Calculations on ZrTi3C4 (space group Cmmm) with r2SCAN yield a formation energy per atom of -0.93 eV per atom.
Calculations on a Mn substitutional on Ti in TiCu2Al (space group Fm-3m) (1/8 substitution) with HSE06 (remark: doubtful: it includes the strain energy of another functional's geometry) yield an energy of substitution of 0.45 eV.
Calculations on the (110) facet of Cr3Si-type Nb3Si with r2SCAN yield a surface energy γ of 2.18 J/m².
Calculations on Sc5HfIn3 (space group P63/mcm) with r2SCAN yield a saturation magnetization of 0.089 T and a spin polarization ratio at the Fermi level of 72 %.
With r2SCAN+rVV10, we obtain for CsAu2UI8 (space group C2/m) a volume of 42.3 Å³ per atom.
Calculations on the (010) facet of K3GdAs2S8 (space group C2/c) (half a plane of K termination above KS2) with r2SCAN+rVV10 yield a directionally averaged tensile surface stress of 0.2 N/m.
Calculations on TlCaScBr6 (space group P-31c) with r2SCAN+rVV10 yield an EFG tensor eigenvalue Vzz for Tl of -0.52 ×10²¹ V/m², an EFG asymmetry parameter η at the Tl site of 0.00, an EFG tensor eigenvalue Vzz for Ca of 0.46 ×10²¹ V/m², an EFG asymmetry parameter η at the Ca site of 0.00, a Ca quadrupolar coupling constant CQ (absolute value) of 0.454 MHz and a max. NQR freq. (Ca) of 0.097 MHz.
Calculations on FeNiGaAl (space group Pmmm) with r2SCAN yield an EFG tensor eigenvalue Vzz for Ga of -3.85 ×10²¹ V/m², an EFG asymmetry parameter η at the Ga site of 0.27, a Ga quadrupolar coupling constant CQ (absolute value) of 15.9 MHz, a max. NQR freq. (Ga) of 8.04 MHz, an EFG tensor eigenvalue Vzz for Al of 1.04 ×10²¹ V/m² and an EFG asymmetry parameter η at the Al site of 0.05.